{"compound": "Al2 Hf6 Pt1", "space_group": "P-62m, #189", "system": "-3% biaxial strain in the (11-20) plane, other dimensions held", "method": "SevenNet-0 (machine-learned potential)", "elastic strain energy [meV/atom]": 30.07, "avg. in-plane stress (+ = tension) [GPa]": -8.415}
{"compound": "tetraboron carbide", "space_group": "Cm, #8", "system": "neutral C vacancy (VC), site 2a at 0.57 0 0.92, C-rich", "method": "r²SCAN", "ΔM_tot [μB]": 0.0}
{"compound": "Ge3 Ir4 La2 Nb1", "space_group": "P-4m2, #115", "method": "r²SCAN", "absorptive part of the interband relative permittivity at 3 eV": 18, "absorptive part of the interband relative permittivity at 5 eV": 11}
{"compound": "C20H22N2O10", "space_group": "P-1, #2", "method": "r2SCAN+rVV10", "elastic tensor component C11 [GPa]": 43.5, "elastic tensor component C12 [GPa]": 21.5, "elastic tensor component C13 [GPa]": 15.1, "elastic tensor component C22 [GPa]": 27.0, "elastic tensor component C23 [GPa]": 13.3, "elastic tensor component C33 [GPa]": 20.4}
{"compound": "Al1 Cl6 Fr2 Tl1", "space_group": "Fm-3m, #225", "method": "r2SCAN+rVV10", "energy above the convex hull [meV/atom]": 9, "volumetric mass density [g/cm^3]": 4.81, "SOC-corrected formation energy [eV/atom]": -1.942}
{"compound": "Cr2CAs", "space_group": "P63/mmc", "method": "r2SCAN + SOC", "As orbital moment for magnetization along the a axis [μB]": 0.001}
{"compound": "C15 YFe2", "space_group": "Fd-3m, #227", "method": "r²SCAN", "largest site-resolved magnetic moment [μB]": 2.58, "μ_0M_s [T]": 0.86, "abs(P(E_F)) [%]": 75, "E(lowest non-FM order) − E(FM) [meV per magnetic atom]": 81, "observed": "ordered moment 1.77 μB (cubic, for Fe, from net magnetization and neutron Y moment), saturation moment per atom 0.97 μB"}
{"compound": "Ca1 Fe1 O14 P4 V1", "space_group": "P1, #1", "method": "r2SCAN+U", "elastic tensor component C45 [GPa]": 6.9, "elastic tensor component C46 [GPa]": 4.2, "elastic tensor component C56 [GPa]": -3.0}
{"compound": "CuAu5", "space_group": "P-62m", "method": "r²SCAN", "absorptive part of the interband relative permittivity at 0.5 eV": 32, "absorptive part of the interband relative permittivity at 0.75 eV": 7.8, "absorptive part of the interband relative permittivity at 1 eV": 3.5, "absorptive part of the interband relative permittivity at 1.25 eV": 2.6, "absorptive part of the interband relative permittivity at 1.5 eV": 3.1, "absorptive part of the interband relative permittivity at 2 eV": 7.8}
{"compound": "Co1 Ga3 Ni2", "space_group": "P4/mmm, #123", "method": "HSE", "remark": "without LO-TO splitting", "top zone-centre optical mode [1/cm]": 237}
{"compound": "beta-H2CoO2", "system": "ultrathin sheet, 1 layer", "method": "rev-vdW-DF2", "cleavage energy E_cl [J m-2]": 0.54}
{"compound": "Al6 Fe5 Mn1", "space_group": "Cmmm, #65", "method": "r²SCAN", "DOS at E_F [per eV per atom]": 0.35}
{"compound": "Co2AlGe", "space_group": "P4/mmm", "method": "GGA-PBEsol", "frequency of the lowest Γ-point optical mode (negative values denote imaginary frequencies) [1/cm]": 159.0}
{"compound": "Bi1 Cs1 Te3 Zn1", "space_group": "Cmcm, #63", "method": "r2SCAN+rVV10", "formation energy from the elements [eV/atom]": -0.69}
{"compound": "Br2 Er1 Ge1 Ho1", "space_group": "P3m1, #156", "method": "r2SCAN+rVV10", "m_h (∥ ab) [mₑ]": 0.70, "hole effective mass along the c axis [mₑ]": 17}
{"compound": "ordered Ga0.75Al0.25Se", "space_group": "P6_3mc, #186", "system": "at 600 K", "method": "r2SCAN+rVV10", "phonon frequency below which 50% of the heat is carried [1/cm]": 58, "phonon frequency below which 90% of the heat is carried [1/cm]": 107}
{"compound": "Ba2AuGe3", "space_group": "P-6m2", "method": "r²SCAN", "reflectance (λ = 450 nm) [%]": 37, "reflectance (λ = 550 nm) [%]": 50, "reflectance (λ = 633 nm) [%]": 53, "reflectance (λ = 650 nm) [%]": 52}
{"compound": "Cu4 Si4 Zr3", "space_group": "Immm, #71", "system": "neutral Zr vacancy (VZr), site 4j at 0.5 0 0.37, Zr-rich", "method": "r²SCAN", "defect formation enthalpy ΔH_f [eV]": 2.75}
{"compound": "Ag2 Ba1 Ca1 Sn2", "space_group": "Imm2, #44", "method": "HSE", "D(E) averaged from about 0.2 eV below to about 0.2 eV above E_F [states/eV per atom]": 0.220, "G_VRH [GPa]": 25.65, "E_VRH [GPa]": 64.37, "isotropic Poisson ratio (VRH)": 0.255, "polycrystalline longitudinal sound velocity [km/s]": 3.525, "polycrystalline transverse sound velocity [km/s]": 2.022}
{"compound": "Mg1 Rh1 Si3", "space_group": "Imm2, #44", "method": "r²SCAN", "K_0 [GPa]": 112}
{"compound": "Pd2 Pt1 Se6", "space_group": "C2/m, #12", "method": "rVV10", "formation energy from the elements [eV/atom]": -0.29}
{"compound": "Al0.1875Ga0.8125N/GaN on Al0.8125Ga0.1875N(0001)", "method": "HSE06 + SOC", "remark": "this method failed a lab check: barrier for holes", "valence-band edge of Al0.1875Ga0.8125N above that of GaN [eV]": -0.148}
{"compound": "Cd4 I3 P2", "space_group": "Pbca, #61", "system": "on the r2SCAN+rVV10 structure", "method": "r2SCAN+rVV10 with independent particles and HSE06's gap, where absorption reaches 1 per μm", "computed optical energy gap [eV]": 2.62}
{"compound": "Ga4 N1 P3", "space_group": "Pmm2, #25", "system": "substitutional Te impurity at the P site (TeP) (site 2 of 2), 1 in 12", "method": "r²SCAN", "lattice parameter a [Å]": 3.743, "unit-cell edge length b [Å]": 7.518, "lattice parameter c [Å]": 5.176, "average distance from the impurity site to the 4 nearest atoms [Å]": 2.655, "relative change in volume per atom [%]": 2.771}
{"compound": "PbIn2PaBr8", "space_group": "P2/m", "method": "r2SCAN+rVV10", "μ_0M_s [T]": 0.026}
{"compound": "Pd1 Pt6 Sb2", "space_group": "Immm, #71", "system": "121Sb Mössbauer spectrum", "method": "r²SCAN", "Sb isomer shift relative to InSb [mm/s]": 1.37, "eQV_zz(Sb) [mm/s]": 7.55, "Sb-site V_zz [×10²¹ V/m²]": -17.2, "EFG asymmetry (Sb)": 0.25}
{"compound": "F8 O2 Re1 Sb1", "space_group": "P2_1/c, #14", "method": "r2SCAN+rVV10", "energy above the convex hull [meV/atom]": 0.0, "cohesive energy (E_coh) [eV/atom]": 4.29, "volumetric mass density [g/cm^3]": 5.10, "SOC-corrected formation energy [eV/atom]": -2.310}
{"compound": "Si1 Te6 Ti1", "space_group": "C2/m, #12", "method": "r2SCAN+rVV10", "energy above the convex hull [meV/atom]": 28, "cohesive energy (E_coh) [eV/atom]": 3.41, "volumetric mass density [g/cm^3]": 5.96, "SOC-corrected formation energy [eV/atom]": -0.308}
{"compound": "Au1 Y2 Zn1", "space_group": "P4/mmm, #123", "method": "r²SCAN", "remark": "metallic, and in good metals electrons carry most of the heat", "ratio of bulk to shear moduli (K/G)": 1.95, "P-wave velocity V_P [km/s]": 4.05, "transverse wave speed c_T [km/s]": 2.23, "average elastic wave velocity v_m [km/s]": 2.49, "Debye temperature θ_D [K]": 261, "theoretical minimum κ_L [W/m-K]": 0.59}
{"compound": "In2 O5 Zn2", "space_group": "R3m, #160", "method": "r²SCAN", "net magnetic moment μ [μB/atom]": 0.00}
{"compound": "Co1 Li1 Mg2 Mn2 O8", "space_group": "P4_32_12, #96", "method": "r2SCAN+U", "atomic volume [Å³/atom]": 9.8}
{"compound": "Mn3 Mo1 Nb1 P5", "space_group": "Pmn2_1, #31", "method": "r2SCAN+rVV10", "atomic volume [Å³/atom]": 13.5}